Computed values

* cadmium beryllium sulfide (Cd<sub>4</sub>BeS<sub>5</sub>) (space group I-4), Va<sub>Be</sub> center: HSE06 hybrid DFT (remark: further charges may be stable) transition level above valence band (+4/+2) 0.12 eV, transition level below conduction band (+4/+2) 2.48 eV, transition level above valence band (+2/0) 0.83 eV, transition level below conduction band (+2/0) 1.76 eV, transition level above valence band (0/-2) 1.21 eV, transition level below conduction band (0/-2) 1.39 eV
* yttrium copper indium oxide (YCu<sub>2</sub>InO<sub>4</sub>) (space group P-3m1), holes in the valence band: HSE06 + SOC Seebeck coefficient at 600 K (doping 1e+18 per cm³) 834 μV/K, Seebeck coefficient at 600 K (doping 1e+19 per cm³) 636 μV/K, Seebeck coefficient at 600 K (doping 1e+20 per cm³) 438 μV/K, Seebeck coefficient at 600 K (doping 1e+21 per cm³) 242 μV/K
* Pb2Sn3HgSe6 (space group Cm): SevenNet-l3i5 (machine-learned potential) energy of formation -0.42 eV/atom
* AuSiAs (space group R3m): r²SCAN + SOC valence spin splitting 0.00 meV, conduction spin splitting 120 meV
* SnPbPoSe (space group R3m), 119Sn nuclear gamma resonance (NGR) spectrum: r²SCAN+rVV10 isomer shift against CaSnO3 or SnO2 (Sn) 3.58 mm/s, quadrupole splitting (Sn) 0.05 mm/s, field gradient Vzz (Sn) -0.65 ×10²¹ V/m², field gradient's asymmetry (Sn) 0.00
* ordered Ge<sub>0.75</sub>Si<sub>0.25</sub>O<sub>2</sub> (space group P3<sub>2</sub>21), Sb<sub>Ge</sub> center, 3a position, fractional coordinates 0.27, 0, 2/3: r²SCAN with HSE06 band edges transition level above valence band (+1/0) 3.72 eV, transition level below conduction band (+1/0) 2.13 eV, transition level above valence band (0/-1) 3.82 eV, transition level below conduction band (0/-1) 2.03 eV
* film of orthorhombic AlInN<sub>2</sub> (100) [wurtzite (11-20)] on cubic NaCl (100): r²SCAN+rVV10 work of separation 1.10 J/m², shortest distance across 2.30 Å, interface dipole 2.31 eV
* CdCo2Br6 (space group C2/m): r²SCAN+U+rVV10 nearest neighbours (Co–Br) 2.40 Å, nearest neighbours (Cd–Br) 2.70 Å
* Mg2CuF8 (space group C2/m): r2SCAN meta-GGA net moment 0.09 μB/atom
* barium diselenite (space group P2<sub>1</sub>/c): r2SCAN meta-GGA field gradient Vzz (Ba) -7.11 ×10²¹ V/m², field gradient's asymmetry (Ba) 0.74, quadrupole coupling size (Ba) 40.6 MHz, highest NQR line (Ba) 22.0 MHz
* palladium tin antimonide (Pd<sub>12</sub>Sn<sub>3</sub>Sb) (space group P4/mmm): r2SCAN meta-GGA resistivity times mean free path along worst axis 53.2 ×10⁻¹⁶ Ω m²
* intermetallic Sc<sub>2</sub>Au<sub>3</sub>Al<sub>5</sub> (space group Cmc2<sub>1</sub>), element: Al: r²SCAN, harmonic root-mean-square displacement of Al along one axis at 298 K by r2SCAN 0.087 Å
* Na<sub>6</sub>Zn(SO<sub>4</sub>)<sub>4</sub>·2H<sub>2</sub>O (space group P-1): r2SCAN meta-GGA electron density of states mass 0.53 m_e, effective density of conduction states at 300 K 9.6e+18 per cm³, distance to the next conduction band 1.72 eV, hole mass 10 m_e, hole density of states mass 11 m_e, effective density of valence states at 300 K 9.3e+20 per cm³
* intermetallic HfNiPd<sub>2</sub> (space group P4/mmm): r2SCAN meta-GGA states at the Fermi level per eV per atom of its element (Hf 5d) 0.11, states at the Fermi level per eV per atom of its element (Ni 3d) 0.069, states at the Fermi level per eV per atom of its element (Pd 4d) 0.026
* rubidium lithium titanium iodide (RbLiTiI<sub>6</sub>) (space group P312): r²SCAN+rVV10 energy above hull 60 meV/atom, cohesive energy 2.89 eV/atom, density 4.05 g/cm³, formation energy with spin-orbit coupling -1.095 eV/atom
* CuNi2Fe3(PO4)6 (space group R3): r²SCAN+U resistivity times mean free path along worst axis 168 ×10⁻¹⁶ Ω m², spin polarisation of current 32 %